We ran r²SCAN on amorphous W$_{62}$B$_{38}$ alloy (remark: a learned potential made the glass) and found that its states at Fermi level is 0.40 per eV per atom and its bare Sommerfeld coefficient is 1.14 ×10⁻⁴ k_B/K per atom.
When Sm$_{2}$MgGe$_{2}$ [P4/mbm] is calculated with r²SCAN, the states at Fermi level is 0.30 per eV per atom, the unenhanced Sommerfeld coefficient is 3.50 mJ/(mol K²) and the density is 6.63 g/cm³.
When amorphous Ti$_{46}$Ta$_{15}$Zr$_{15}$P$_{24}$ alloy is calculated with r²SCAN (remark: a learned potential made the glass), the states at Fermi level is 0.82 per eV per atom and the bare Sommerfeld coefficient is 2.3 ×10⁻⁴ k_B/K per atom.
When BiCu$_{2}$F$_{8}$ [I222] is calculated with r2SCAN+U, the states at Fermi level is 0.11 per eV per atom, the unenhanced Sommerfeld coefficient is 3.0 mJ/(mol K²), the density is 5.63 g/cm³ and the formation energy with spin-orbit coupling is -1.925 eV/atom.
When amorphous Mo57W43 is calculated with r²SCAN (remark: a learned potential made the glass; some cells are partly ordered), the states at Fermi level is 0.77 per eV per atom and the bare Sommerfeld coefficient is 2.2 ×10⁻⁴ k_B/K per atom.
We ran r²SCAN on amorphous Mo$_{49}$Al$_{22}$Si$_{29}$ alloy (remark: a learned potential made the glass) and found that its states at Fermi level is 0.52 per eV per atom and its bare Sommerfeld coefficient is 1.4 ×10⁻⁴ k_B/K per atom.
When amorphous Zr$_{50}$Nb$_{29}$Ta$_{21}$ alloy is calculated with r²SCAN (remark: a learned potential made the glass; some cells are partly ordered), the states at Fermi level is 1.1 per eV per atom and the bare Sommerfeld coefficient is 3.0 ×10⁻⁴ k_B/K per atom.
When amorphous Zr67Cu33 is calculated with r²SCAN (remark: a learned potential made the glass), the states at Fermi level is 0.95 per eV per atom and the bare Sommerfeld coefficient is 2.6 ×10⁻⁴ k_B/K per atom.